potassium titanium sulfide K2TiS3 (C2/c, no. 15) / r²SCAN+rVV10 / ⟨V_Bader⟩(K): 21.7 Å^3 / ⟨V_Bader⟩(Ti): 9.6 Å^3 / ⟨V_Bader⟩(S): 34.2 Å^3
Ba2PdPt3Al4 (P-4m2) / r2SCAN meta-GGA / ⟨V_Bader⟩(Ba): 24.0 Å^3 / ⟨V_Bader⟩(Pd): 24.8 Å^3 / ⟨V_Bader⟩(Pt): 33.7 Å^3 / ⟨V_Bader⟩(Al): 9.2 Å^3
La9In2Al (P4/mmm) / r2SCAN meta-GGA / ⟨V_Bader⟩(La): 29.8 Å^3 / ⟨V_Bader⟩(In): 40.7 Å^3 / ⟨V_Bader⟩(Al): 37.0 Å^3
rubidium silver plutonium oxide Rb2AgPu3O12 (R-3m, no. 166) / r²SCAN+U / ⟨V_Bader⟩(Rb): 29.9 Å^3 / ⟨V_Bader⟩(Ag): 17.5 Å^3 / ⟨V_Bader⟩(Pu): 13.1 Å^3 / ⟨V_Bader⟩(O): 15.9 Å^3
Bi2La6Te3S (C2/m, no. 12) / r²SCAN+rVV10 / ⟨V_Bader⟩(La): 24.8 Å^3 / ⟨V_Bader⟩(Bi): 44.5 Å^3 / ⟨V_Bader⟩(Te): 43.4 Å^3 / ⟨V_Bader⟩(S): 30.6 Å^3
bismuth platinum oxide BiPt2O4 (I4_1/a, no. 88) / r2SCAN meta-GGA / ⟨V_Bader⟩(Bi): 16.2 Å^3 / ⟨V_Bader⟩(Pt): 15.3 Å^3 / ⟨V_Bader⟩(O): 10.6 Å^3
Zn18Al11 (Cm) / r2SCAN meta-GGA / ⟨V_Bader⟩(Zn): 16.9 Å^3 / ⟨V_Bader⟩(Al): 14.1 Å^3
Ba-La-Ag compound BaLaAg4 (Pmmm, no. 47) / r2SCAN meta-GGA / ⟨V_Bader⟩(Ba): 26.9 Å^3 / ⟨V_Bader⟩(La): 25.1 Å^3 / ⟨V_Bader⟩(Ag): 27.4 Å^3
sodium thorium telluride Na2ThTe3 (C2/m, no. 12) / r²SCAN+rVV10 / ⟨V_Bader⟩(Na): 10.2 Å^3 / ⟨V_Bader⟩(Th): 23.9 Å^3 / ⟨V_Bader⟩(Te): 51.0 Å^3
YPt2Al2 (P4/nmm) / r2SCAN meta-GGA / ⟨V_Bader⟩(Y): 15.4 Å^3 / ⟨V_Bader⟩(Pt): 30.9 Å^3 / ⟨V_Bader⟩(Al): 6.8 Å^3
lanthanum platinum germanide La3Pt8Ge (R3m, no. 160) / r2SCAN meta-GGA / ⟨V_Bader⟩(La): 19.7 Å^3 / ⟨V_Bader⟩(Pt): 20.2 Å^3 / ⟨V_Bader⟩(Ge): 18.7 Å^3
Cu-Au-Zn compound CuAu6Zn3 (P2_1/m, no. 11) / r2SCAN meta-GGA / ⟨V_Bader⟩(Cu): 11.4 Å^3 / ⟨V_Bader⟩(Au): 18.8 Å^3 / ⟨V_Bader⟩(Zn): 11.4 Å^3
Mg-Pd-In compound Mg3PdIn3 (P6_3/mmc, no. 194) / r2SCAN meta-GGA / ⟨V_Bader⟩(Mg): 7.3 Å^3 / ⟨V_Bader⟩(Pd): 38.0 Å^3 / ⟨V_Bader⟩(In): 29.7 Å^3
C22H28N4O6 (P-1, no. 2) / r²SCAN+rVV10 / ⟨V_Bader⟩(C): 8.4 Å^3 / ⟨V_Bader⟩(H): 5.5 Å^3 / ⟨V_Bader⟩(O): 17.8 Å^3 / ⟨V_Bader⟩(N): 14.0 Å^3
strontium bismuth tantalum oxide SrBi2Ta2O9 (Aea2, no. 41) / r2SCAN meta-GGA / ⟨V_Bader⟩(Sr): 15.3 Å^3 / ⟨V_Bader⟩(Bi): 19.9 Å^3 / ⟨V_Bader⟩(Ta): 9.0 Å^3 / ⟨V_Bader⟩(O): 13.6 Å^3
Mg-Pd-Cu compound Mg8Pd2Cu (C2/m, no. 12) / r2SCAN meta-GGA / ⟨V_Bader⟩(Mg): 7.8 Å^3 / ⟨V_Bader⟩(Pd): 48.7 Å^3 / ⟨V_Bader⟩(Cu): 45.2 Å^3
Hf-Co-Rh-Sn compound HfCoRhSn (F-43m, no. 216) / r2SCAN meta-GGA / ⟨V_Bader⟩(Hf): 13.1 Å^3 / ⟨V_Bader⟩(Co): 14.0 Å^3 / ⟨V_Bader⟩(Rh): 19.6 Å^3 / ⟨V_Bader⟩(Sn): 18.1 Å^3
BaYScO4 (Pnma) / r2SCAN meta-GGA / ⟨V_Bader⟩(Ba): 23.4 Å^3 / ⟨V_Bader⟩(Y): 12.4 Å^3 / ⟨V_Bader⟩(Sc): 8.5 Å^3 / ⟨V_Bader⟩(O): 14.5 Å^3
lanthanum scandium arsenide LaScAs2 (R-3m, no. 166) / r2SCAN meta-GGA / ⟨V_Bader⟩(La): 22.2 Å^3 / ⟨V_Bader⟩(Sc): 11.8 Å^3 / ⟨V_Bader⟩(As): 32.9 Å^3
potassium gadolinium molybdenum oxide KGdMo2O8 (P-1, no. 2) / r2SCAN meta-GGA / ⟨V_Bader⟩(K): 19.0 Å^3 / ⟨V_Bader⟩(Gd): 14.1 Å^3 / ⟨V_Bader⟩(Mo): 10.0 Å^3 / ⟨V_Bader⟩(O): 15.0 Å^3
Ca-Pt-Cu-Al compound Ca2PtCuAl4 (Amm2, no. 38) / r2SCAN meta-GGA / ⟨V_Bader⟩(Ca): 14.1 Å^3 / ⟨V_Bader⟩(Pt): 38.1 Å^3 / ⟨V_Bader⟩(Cu): 27.2 Å^3 / ⟨V_Bader⟩(Al): 15.6 Å^3
MnPO4 (C2/c, no. 15) / r²SCAN+U / ⟨V_Bader⟩(Mn): 8.2 Å^3 / ⟨V_Bader⟩(P): 2.8 Å^3 / ⟨V_Bader⟩(O): 13.8 Å^3
potassium manganese uranium selenide K2MnU2Se6 (C2/m, no. 12) / r²SCAN+rVV10 / ⟨V_Bader⟩(K): 22.2 Å^3 / ⟨V_Bader⟩(Mn): 13.3 Å^3 / ⟨V_Bader⟩(U): 20.7 Å^3 / ⟨V_Bader⟩(Se): 37.4 Å^3
Ag-Zn-Ga compound Ag2ZnGa5 (C2/m, no. 12) / r2SCAN meta-GGA / ⟨V_Bader⟩(Ag): 18.7 Å^3 / ⟨V_Bader⟩(Zn): 15.2 Å^3 / ⟨V_Bader⟩(Ga): 16.9 Å^3